compound & system & theory & mean Li half-cell voltage on discharge to 0.05 V [V] & specific capacity for lithium down to 0.05 V [mAh/g] & relative volume change upon reaction with lithium down to 0.05 V [%] \\
\hline
ε-indium sulfide & metal: Li, role: anode & DFT-r2SCAN & 0.84 & 1206 & 199 \\